Calculated properties

HSE06 + spin-orbit coupling predicts that holes in MgSnO3 (R3c) has a 900 K Seebeck coefficient when doped to 1e+18 carriers per cubic centimeter of 889 μV K⁻¹, a 900 K Seebeck coefficient when doped to 1e+19 carriers per cubic centimeter of 690 μV K⁻¹, a 900 K Seebeck coefficient when doped to 1e+20 carriers per cubic centimeter of 492 μV K⁻¹ and a 900 K Seebeck coefficient when doped to 1e+21 carriers per cubic centimeter of 295 μV K⁻¹.

r2SCAN + spin-orbit coupling predicts that mobile holes (h⁺) in BaSrCaMgSi$_2$O$_8$ (No. 156) has a 900 K Seebeck coefficient when doped to 1e+18 carriers per cubic centimeter of 874 μV K⁻¹, a 900 K Seebeck coefficient when doped to 1e+19 carriers per cubic centimeter of 676 μV K⁻¹, a 900 K Seebeck coefficient when doped to 1e+20 carriers per cubic centimeter of 478 μV K⁻¹ and a 900 K Seebeck coefficient when doped to 1e+21 carriers per cubic centimeter of 279 μV K⁻¹.

HSE06 + spin-orbit coupling predicts that mobile holes (h⁺) in SrZr(PO$_4$)$_2$ (No. 2) has a 900 K Seebeck coefficient when doped to 1e+18 carriers per cubic centimeter of 834 μV K⁻¹, a 900 K Seebeck coefficient when doped to 1e+19 carriers per cubic centimeter of 636 μV K⁻¹, a 900 K Seebeck coefficient when doped to 1e+20 carriers per cubic centimeter of 438 μV K⁻¹ and a 900 K Seebeck coefficient when doped to 1e+21 carriers per cubic centimeter of 243 μV K⁻¹.

r2SCAN + spin-orbit coupling gives n-type conduction in Ca$_3$SnH$_2$ (No. 63) (remark: The undoped crystal's own electrons and holes change the coefficient by 10 μV/K or more up to 10¹⁸ per cm³ at 600 K and up to 10¹⁹ at 900 K, and the second set's often at heavier doping and lower temperature too. Those values hang on the gap, and on giving electrons and holes the same relaxation time. r2SCAN usually makes a gap too narrow. HSE06 gives these bands a gap of 0.51 eV) a 900 K Seebeck coefficient when doped to 1e+18 carriers per cubic centimeter of -174 μV K⁻¹, a 900 K Seebeck coefficient when doped to 1e+19 carriers per cubic centimeter of -222 μV K⁻¹ and a 900 K Seebeck coefficient when doped to 1e+20 carriers per cubic centimeter of -142 μV K⁻¹.

r2SCAN + spin-orbit coupling predicts that electrons in HgCdTe2 (Cm) (remark: The undoped crystal's own electrons and holes change the coefficient by 10 μV/K or more up to 10¹⁸ per cm³ at 600 K and up to 10¹⁸ at 900 K, and the second set's often at heavier doping and lower temperature too. Those values hang on the gap, and on giving electrons and holes the same relaxation time. r2SCAN usually makes a gap too narrow. HSE06 gives these bands a gap of 0.45 eV) has a 900 K Seebeck coefficient when doped to 1e+18 carriers per cubic centimeter of -106 μV K⁻¹ and a 900 K Seebeck coefficient when doped to 1e+19 carriers per cubic centimeter of -107 μV K⁻¹.

r2SCAN + spin-orbit coupling predicts that n-type conduction in LaGaOSe$_2$ (No. 29) has a 900 K Seebeck coefficient when doped to 1e+18 carriers per cubic centimeter of -660 μV K⁻¹, a 900 K Seebeck coefficient when doped to 1e+19 carriers per cubic centimeter of -462 μV K⁻¹, a 900 K Seebeck coefficient when doped to 1e+20 carriers per cubic centimeter of -267 μV K⁻¹ and a 900 K Seebeck coefficient when doped to 1e+21 carriers per cubic centimeter of -105 μV K⁻¹.

HSE06 + spin-orbit coupling predicts that holes in AgAlP2S6 (C2) has a 900 K Seebeck coefficient when doped to 1e+18 carriers per cubic centimeter of 738 μV K⁻¹, a 900 K Seebeck coefficient when doped to 1e+19 carriers per cubic centimeter of 540 μV K⁻¹, a 900 K Seebeck coefficient when doped to 1e+20 carriers per cubic centimeter of 345 μV K⁻¹ and a 900 K Seebeck coefficient when doped to 1e+21 carriers per cubic centimeter of 162 μV K⁻¹.

HSE06 + spin-orbit coupling gives n-type conduction in Pd$_3$Bi$_2$Se$_2$ (No. 12) a 900 K Seebeck coefficient when doped to 1e+18 carriers per cubic centimeter of -10 μV K⁻¹, a 900 K Seebeck coefficient when doped to 1e+19 carriers per cubic centimeter of -10 μV K⁻¹, a 900 K Seebeck coefficient when doped to 1e+20 carriers per cubic centimeter of -9 μV K⁻¹ and a 900 K Seebeck coefficient when doped to 1e+21 carriers per cubic centimeter of -3 μV K⁻¹.